Calculated properties

Dy$_{3}$GaS$_{6}$ in Cmc2$_{1}$ | r2SCAN meta-GGA | elastic tensor component C$_{11}$ 144 GPa | elastic tensor component C$_{12}$ 38.8 GPa | elastic tensor component C$_{13}$ 45.0 GPa | elastic tensor component C$_{22}$ 119 GPa | elastic tensor component C$_{23}$ 36.3 GPa | elastic tensor component C$_{33}$ 144 GPa
Ca$_{8}$Ga$_{2}$In in C2/m | r2SCAN meta-GGA | density of electronic states at ε$_{F}$ 0.27 per eV per atom
RuNbO4 in P21/c, (111) surface | r2SCAN meta-GGA | surface energy per unit area 1.36 J m-2
As$_{3}$C$_{3}$Ti$_{4}$Zr$_{2}$ in C2/c | r2SCAN meta-GGA | orbital-resolved DOS at E$_{F}$ for Zr 4d (eV⁻¹ per Zr atom) 0.75 | orbital-resolved DOS at E$_{F}$ for Ti 3d (eV⁻¹ per Ti atom) 1.05 | orbital-resolved DOS at E$_{F}$ for C 2p (eV⁻¹ per C atom) 0.17 | orbital-resolved DOS at E$_{F}$ for As 4s (eV⁻¹ per As atom) 0.017 | orbital-resolved DOS at E$_{F}$ for As 4p (eV⁻¹ per As atom) 0.63
KAlSiO4 in P31c | r2SCAN meta-GGA | Kurtz–Perry effective second-harmonic generation coefficient d$_{KP}$ 0.35 pm/V | largest nonlinear optical coefficient d with fundamental and second harmonic polarised in the same direction 0.52 pm/V | Miller's ratio 0.141 pm/V
Be$_{2}$CGaTa$_{3}$ in P3m1 | r2SCAN, intrinsic part, bands filled at 300 K | unconventional spin Hall conductivity (r²SCAN, spin polarisation along the spin flow) 442 ħ/e S/cm | spin Hall conductivity σ$_{SH}$ from the r2SCAN meta-GGA -632 ħ/e S/cm
RuSe$_{8}$Ta$_{3}$ in Imm2 | r2SCAN meta-GGA | Fermi velocity (RMS average) 2.76 10⁵ m/s | plasma energy along the a direction 2.71 eV | ω$_{p}$ (E ∥ b) 0.44 eV | plasma energy along the c direction 2.39 eV | maximum-to-median ratio of the three plasma frequency components, calculated with r2SCAN 1.1
NNi$_{3}$Sn in Pm$\bar{3}$m, -1.5% isotropic strain within the (111) plane | r2SCAN meta-GGA | lowest zone-centre optic mode frequency (negative when imaginary) -62.48 cm-1
CsCdBiCl6 in P312 | HSE06 hybrid DFT | lowest zone-centre optic mode frequency (negative when imaginary) 33.72 cm-1
IrRh$_{3}$Sb$_{4}$Ti$_{4}$ in P$\bar{4}$3m | GGA-PBEsol (remark: doubtful) | average high-frequency dielectric constant 18.56 | n$_{avg}$ (long-wavelength limit, mean over directions) 4.309
Tl(0001) on Al-ended LiAlO2(101) (γ-LiAlO2 structure) | r2SCAN+rVV10 with HSE06 band edges | E$_{c}$ − E$_{F}$ at the interface 2.77 eV
Ag3CuO2 in R-3m | r2SCAN meta-GGA | n-type DOS effective mass 1.2 m0 | effective density of states in the conduction band at 300 K 3.3e+19 cm⁻³ | energy distance from the lowest conduction band to the next 1.88 eV | valence-band hole effective mass 0.67 m0 | DOS effective mass m*$_{DOS}$ (holes) 1.5 m0 | effective density of states in the valence band at 300 K 4.7e+19 cm⁻³